First-principles data

Rb2NaUF8 (space group I-4m2, No. 119)
functional: r²SCAN+U
electron effective mass along the c axis: 47 m_e

monoclinic trilithium hexafluorogallate
functional: r2SCAN
electron m* at 9° relative to [101]: 0.77 m_e
conduction-band effective mass normal to that direction: 0.73 m_e

Tl2CeGeS4 (space group P2/m)
functional: r²SCAN+rVV10
effective electron mass in the b direction: 7.8 m_e
electron m* at 2° relative to [101]: 20 m_e

CsBiMnSe3 (space group Cmcm, No. 63)
functional: r²SCAN+rVV10
electron effective mass along the c axis: 0.092 m_e
electron effective mass along a: 9.4 m_e
effective electron mass in the b direction: 20 m_e